Calculated properties

Calculations on Au1 Ru1 Sc2 (P4/mmm) with r²SCAN yield an energy above hull of 0.0 meV/atom, a cohesive energy of 5.24 eV/atom, a states at Fermi level of 0.51 per eV per atom, an unenhanced Sommerfeld coefficient of 4.80 mJ/(mol K²), a density of 9.06 g/cm³ and a formation energy with spin-orbit coupling of -0.811 eV/atom.
Calculations on Hf3Fe4Ge2Si2 (Immm) with r²SCAN yield an energy above hull of 24 meV/atom, a cohesive energy of 5.51 eV/atom, a states at Fermi level of 0.49 per eV per atom, an unenhanced Sommerfeld coefficient of 12.8 mJ/(mol K²), a density of 9.82 g/cm³ and a formation energy with spin-orbit coupling of -0.523 eV/atom.
Calculations on amorphous Al2O3-HfO2-ZrO2 (29.8 mol% ZrO2 and 24.2 mol% Al2O3, balance HfO2) with r2SCAN+rVV10 (remark: a learned potential made the glass) yield a vibrational entropy at 300 K of 2.09 k_B per atom and a zero-point energy of 75.8 meV/atom.
Calculations on Cr4 O7 (P-1) with r2SCAN+U yield an energy above hull of 15 meV/atom, a states at Fermi level of 0.25 per eV per atom, an unenhanced Sommerfeld coefficient of 6.4 mJ/(mol K²) and a density of 4.96 g/cm³.
Calculations on C1 P1 Ru2 Sc1 (Cmcm) with PBEsol+DMFT yield an electronic heat capacity coefficient γ of 4.450 mJ/(mol K²).
With r²SCAN, we obtain for Ca1 Cu5 In2 (Immm) an energy above hull of 159 meV/atom, a cohesive energy of 3.36 eV/atom, a states at Fermi level of 0.34 per eV per atom, an unenhanced Sommerfeld coefficient of 6.40 mJ/(mol K²) and a density of 6.95 g/cm³.
Calculations on Hf1 N4 Ta1 Ti2 (Cmmm) with PBEsol+DMFT yield an electronic heat capacity coefficient γ of 9.320 mJ/(mol K²).
With r²SCAN, we obtain for Cu1 Mn3 Ti4 (Pmmm) an energy above hull of 27 meV/atom, a cohesive energy of 4.15 eV/atom, a states at Fermi level of 1.00 per eV per atom, an unenhanced Sommerfeld coefficient of 18.88 mJ/(mol K²) and a density of 6.01 g/cm³.